Calculated properties

With HSEsol, we obtain for PbCdUO$_{6}$ (Cmmm, No. 65) a total magnetic moment of 0.00 μB per formula unit.
Calculations on Cs$_{2}$PbGeBr$_{6}$ (P2$_{1}$/m, No. 11) with r²SCAN+rVV10 yield a total spin moment of 0.00 μB/formula unit.
With rev-vdW-DF2, we obtain for Ba$_{2}$LaN$_{2}$ (R$\bar{3}$m, No. 166) a total magnetic moment of 0.00 μB/formula unit.
With PBE, we obtain for Ca$_{5}$Ir$_{2}$N$_{6}$ (I4/mmm, No. 139) a net magnetic moment of 0.00 μB/formula unit.
With r²SCAN, we obtain for HfNbNi$_{2}$ (R3m, No. 160) (remark: the magnetic order is undecided) a total spin moment per formula unit of 0.1 μB.
Calculations on MnInAl (Pmmm, No. 47) with LDA yield a magnetic moment of 0.00 μB per formula unit.
Calculations on OsBe$_{2}$ (Fd$\bar{3}$m, No. 227) with PBE yield a net moment per formula unit of 0.00 μB.
Calculations on Ir$_{8}$Pd$_{3}$Hg$_{3}$CdGa$_{9}$ (Pmm2, No. 25) with r²SCAN yield a magnetic moment of 0.00 μB per formula unit.
Calculations on GdFe$_{2}$Ge$_{2}$ (I4/mmm, No. 139) with r²SCAN+rVV10 yield a magnetic moment of 12.34 μB per formula unit.
Calculations on FeTaSe3 (P21/m) with r²SCAN+rVV10 yield a net magnetic moment of 0.00 μB/formula unit.
With r²SCAN, we obtain for Pt$_{3}$AgO (P2/m, No. 10) (remark: the magnetic order is undecided) a magnetic moment of 0.71 μB/formula unit.
Calculations on Sr2TiMnO6 (Fm-3m) with r²SCAN yield a magnetic moment of 0.00 μB/formula unit.
Calculations on beryllium fluoride (BeF$_{2}$) (I4/mcm, No. 140) with r²SCAN+rVV10 yield a magnetic moment of 0.00 μB per formula unit.
With r²SCAN, we obtain for ScCo6Al5 (Cmmm) a total spin moment of 0.00 μB per formula unit.
With r²SCAN, we obtain for Fe$_{3}$CoB$_{3}$ (Cmcm, No. 63) a total spin moment of 7.3 μB per formula unit.
Calculations on Fe2SiO4 (Pnma) with BEEF-vdW (remark: in its own antiferromagnetic order) yield a total spin moment per formula unit of 0.00 μB.